DFT results

| Formula | Space group | Case | Theory | Remark | Highest optical phonon frequency at Γ [cm^-1] | observed |
|---|---|---|---|---|---|---|
| Y₄GaPS₂ | P2/m | - | PET-OMat-S (machine-learned potential) | without LO-TO splitting | 292 | - |
| Ba₂InSn₃ | Cm | - | DFT (PBEsol) | without LO-TO splitting | 134 | - |
| β-BeO | - | - | r2SCAN meta-GGA | without LO-TO splitting | 996 | BeO (bromellite, P63mc): highest zone-centre phonon 1097 cm⁻¹ (Raman) |
| CF₃I | Cmce | 1 GPa | r2SCAN+D3(BJ) | without LO-TO splitting | 1174 | - |
| Si2CGe | Fmm2 | -2.4% uniaxial strain along [001] | HSE06 hybrid DFT | without LO-TO splitting | 720 | - |
| Ni₃CuSi₂ | P6/mmm | - | DFT (PBEsol) | without LO-TO splitting | 433 | - |
| Ca5MnP4 | Cm | - | MACE-MPA-0 (machine-learned potential) | not the ground state; without LO-TO splitting | 260 | - |
| Sn2PbSi | I-42d | +2% uniaxial strain along [110] | DFT (PBEsol) | without LO-TO splitting | 313 | - |
| CuIrS₂ | P2₁/m | - | DFT (PBEsol) | without LO-TO splitting | 441 | - |
| AlPt | P4/mmm | - | r2SCAN meta-GGA | without LO-TO splitting | 225 | - |
| ordered AlAs₀.₈Sb₀.₂ | I4̄m2 | - | r2SCAN meta-GGA | without LO-TO splitting | 384 | - |
| AuAg₄ | I4/m | 2.5 GPa | EAM (force field) | without LO-TO splitting | 171 | - |